Calculated properties

[DFT-HSE06] prilocaine (P-1, no. 2), Cl(O) defect: transition level above valence band (+1/0) = 1.75 eV, transition level below conduction band (+1/0) = 3.54 eV, transition level above valence band (0/-1) = 3.40 eV, transition level below conduction band (0/-1) = 1.88 eV